Calculated properties

CaAu2 [P6/mmm] by r2SCAN => resistivity times mean free path along worst axis 22.0 ×10⁻¹⁶ Ω m²
Sc4AsS3 [Cmmm] by r2SCAN => resistivity times mean free path along worst axis 13.3 ×10⁻¹⁶ Ω m²
Ta4GeC2N [P-6m2] by r2SCAN => resistivity times mean free path along worst axis 19.8 ×10⁻¹⁶ Ω m²
MgZn2Ga8 [C2/m] by r2SCAN => resistivity times mean free path along worst axis 9.26 ×10⁻¹⁶ Ω m²
BaZnGe [P-6m2] by r2SCAN => resistivity times mean free path along worst axis 219 ×10⁻¹⁶ Ω m²
Pt7SnSb2 [I4/mmm] by r2SCAN => resistivity times mean free path along worst axis 29.0 ×10⁻¹⁶ Ω m²
Pt6AgSn [P4/mmm] by r2SCAN => resistivity times mean free path along worst axis 8.07 ×10⁻¹⁶ Ω m²
ZrNbPd [P4/nmm] by r2SCAN => resistivity times mean free path along worst axis 14.9 ×10⁻¹⁶ Ω m²
YMg2Pt9 [P4/mmm] by r2SCAN => resistivity times mean free path along worst axis 17.6 ×10⁻¹⁶ Ω m²
Sr3Pd2Al4 [C2/m] by r2SCAN => resistivity times mean free path along worst axis 41.0 ×10⁻¹⁶ Ω m²
Ba3Mn2ScO9 [P-3m1] by r²SCAN+U => resistivity times mean free path along worst axis 82.4 ×10⁻¹⁶ Ω m², spin polarisation of current -100 %
Ta4PtC2 [Cmcm] by r2SCAN => resistivity times mean free path along worst axis 31.0 ×10⁻¹⁶ Ω m²